DFT results

Ti4Te5S (C2/m) by DFT (r2SCAN) → lightness in the CIE L*a*b* color space 71, CIE a* 2, b* (CIELAB color) 3, chroma in the CIE L*a*b* colour space 3
Al2InP3 (P3m1, trigonal) by r²SCAN+D3(BJ) → theoretical minimum direct band gap 2.508 eV
Hf3SiO8 (I-42m), Mn on Hf's site, site 4d at 0 0.5 0.25 by r²SCAN with HSE06 band edges → number of unpaired spins in charge state +2 1, number of unpaired spins in charge state +1 2, number of unpaired spins in charge state 0 3, number of unpaired spins in charge state -1 4, number of unpaired spins in charge state -2 5
BaTl2 (P6_3/mmc, hexagonal) by DFT (r2SCAN) → reflectivity at 450 nm 54 %, reflectivity at 550 nm 63 %, reflectivity at 633 nm 68 %, reflectivity at 650 nm 68 %
UNi4Sn (F-43m) by DFT (r2SCAN) → 6d-projected electron count per U site in the occupied bands 3.4, centroid of the occupied U 6d PDOS (E_F = 0) -3.66 eV, 5f-projected electron count per U site in the occupied bands 3.0, centroid of the occupied U 5f PDOS (E_F = 0) -1.12 eV, 3d-projected electron count per Ni site in the occupied bands 8.8, centroid of the occupied Ni 3d PDOS (E_F = 0) -2.08 eV
Li6RuH8 (Fm-3m, cubic) by DFT (r2SCAN) → 4d-projected electron count per Ru site in the occupied bands 7.7, band center ε_4d − E_VBM of occupied Ru states -1.42 eV, 1s-projected electron count per H site in the occupied bands 1.4, band center ε_1s − E_VBM of occupied H states -3.42 eV
Ta6RuGa (Pm-3) by DFT (r2SCAN) → mean atoms-in-molecules (AIM) basin volume for Ta 16.4 Å3, mean atoms-in-molecules (AIM) basin volume for Ru 20.6 Å3, mean atoms-in-molecules (AIM) basin volume for Ga 17.0 Å3
RhCu4Al5 (P4/m, tetragonal) by optPBE-vdW → DOS near E_F (about ±0.2 eV) 0.240 states/eV per atom
MgPt3In5 (C2/c, monoclinic) by DFT (r2SCAN) → plasma energy ħω_p 5.88 eV, root-mean-square Fermi velocity 8.63 ×10⁵ m/s, ρλ 13.1 ×10⁻¹⁶ Ω m², ω_p,min 5.65 eV, largest principal plasma frequency 6.16 eV, resistivity–mean free path product along the best axis 12.0 ×10⁻¹⁶ Ω m²
HfNi4B4 (P4_2/nmc, tetragonal) by DFT (r2SCAN) → DOS(E_F) 0.44 per eV per atom
Sr4AlNbO8 (P2_1/c, monoclinic) by DFT (r2SCAN) → B 97.7 GPa
L1₂-ordered Pt3Ag by DFT (r2SCAN) → unscreened Drude ħω_p 6.56 eV, negative of the ratio of the real to the imaginary part of the permittivity at 633 nm 1.0, solar absorptance of an opaque sample 23 %, daylight transmittance of a 10 nm film 21 %, mean imaginary dielectric constant ε₂ due to interband transitions at wavelengths of 800 to 2500 nm 58
V2WC2 (Cmc2_1, orthorhombic) by TPSS → DOS near E_F (about ±0.2 eV) 0.546 states/eV per atom
Y3Sc2Zn3 (Immm) by DFT (r2SCAN) → σ_abs/V for a small spherical nanoparticle in water at λ = 400–700 nm 18 μm²/μm³, σ_abs/V for a small spherical nanoparticle in water at λ = 700–1350 nm 6.9 μm²/μm³
MgAl6As4Se4 (F-43m, cubic) by r²SCAN+rVV10 → E_f -0.77 eV atom⁻¹
LuCu5 (P6/mmm, hexagonal) by DFT (r2SCAN) → D_calc 9.602 g cm⁻³, ⟨d_NN⟩ 2.532 Å, length of lattice vector a 4.943 Å, lattice constant c 4.026 Å, mean first-shell distance at the Cu site 2.469 Å
ScCo2Ga3 (Cmcm, orthorhombic) by DFT (r2SCAN) → size of the Co NMR quadrupolar coupling C_Q 23.5 MHz, highest nuclear quadrupole resonance frequency of cobalt 4.92 MHz
AgAu6Ga (Amm2, orthorhombic) by DFT (r2SCAN) → V_zz at the Ag nucleus 3.65 ×10²¹ V/m², Ag-site field-gradient asymmetry parameter 0.13, V_zz at the Ga nucleus 0.27 ×10²¹ V/m², Ga-site field-gradient asymmetry parameter 0.13, size of the Ga NMR quadrupolar coupling C_Q 1.10 MHz, highest nuclear quadrupole resonance frequency of gallium 0.551 MHz
BaSiAs2O8 (C2/m, monoclinic) by BEEF-vdW (remark: doubtful) → hole eff. mass (directional harmonic avg.) 2.354 m_e
Sr2Zn6Sn3 (P-62m, hexagonal) by DFT (r2SCAN) → single-crystal elastic constant C11 110 GPa, single-crystal elastic constant C12 39.5 GPa, single-crystal elastic constant C13 18.1 GPa, single-crystal elastic constant C33 93.6 GPa, single-crystal elastic constant C44 17.6 GPa
IrNiCu2 (P4mm, tetragonal), (1 1 0) surface, 3.7 Å thick by hybrid DFT (HSE06) → electron work function 4.80 eV
SrLaCuSe3 (Pnma, orthorhombic) by r²SCAN+rVV10 shifted to the HSE06 gap → theoretical E_onset − E_g 0.56 eV, direct-transition absorption onset at α = 10 × 10⁴ cm⁻¹ 2.99 eV, absorption coefficient at 589 nm from direct transitions 1.7 per μm, ideal solar conversion efficiency of a 0.5 micron thick PV cell without phonon-assisted absorption 18.7 %
Ba4Zn4N (I4/mmm, tetragonal) by DFT (r2SCAN) (remark: metallic, and in good metals electrons carry most of the heat) → B/G 1.84, speed of longitudinal sound waves 2.97 km s⁻¹, transverse sound velocity 1.67 km s⁻¹, average sound velocity 1.86 km s⁻¹, Θ_D 177 K, κ_L,min 0.36 W m⁻¹ K⁻¹
Mg2CdZnO4 (I-42m, tetragonal), Cd-on-Zn antisite, at the defect's most favorable μ limit by r²SCAN with HSE06 band edges (remark: further charges may be stable) → ΔH_f (E_F = E_VBM + E_g/2) 0.45 eV
CdBi2Te2Se2 (C2, monoclinic) by r²SCAN-L (remark: doubtful: it includes the strain energy of another functional's geometry) → E_f -0.28 eV atom⁻¹
MnCo2AuN (P4/mmm, tetragonal) by DFT (r2SCAN) → E_f -0.19 eV atom⁻¹
Mg3FeRh4 (Pmmm, orthorhombic) by DFT (r2SCAN) → 3d-projected electron count per Fe site in the occupied bands 6.4, centroid of the occupied Fe 3d PDOS (E_F = 0) -3.65 eV, 4d-projected electron count per Rh site in the occupied bands 8.7, centroid of the occupied Rh 4d PDOS (E_F = 0) -2.03 eV
WVS4 (Pmma, orthorhombic), two-dimensional (2D) nanosheet, 1 ML by BEEF-vdW → cleavage energy 0.27 J/m²
Y2Ge3 (Immm) by DFT (r2SCAN) → shortest Ge–Ge bond length 2.54 Å, distance between the nearest yttrium and germanium atoms 3.00 Å
Na2Lu2B2TeO10 (P2_1/c, monoclinic) by DFT (r2SCAN) → Frohlich constant for electrons 2.62, polaron binding energy for electrons 167 meV, m*_pol (electron) 1.1 m_e, effective longitudinal optical phonon frequency 61 meV
Ga4AlAs3N2 (C2, monoclinic) by DFT (PBEsol) → bulk modulus 102 GPa
TlCr2V3S8 (Cm) by DFT (r2SCAN) (remark: has imaginary modes) → largest imaginary phonon frequency -17 cm-1, highest lattice vibrational frequency 409 cm-1, zone-center wavenumber ν_LO of the highest longitudinal mode 408 cm-1